A sheet of Po3Bi2 (two layers, parallel, Po over a deeper Po) was studied in r2SCAN+D3(BJ), where its binding energy of the two layers equals 0.399 J/m².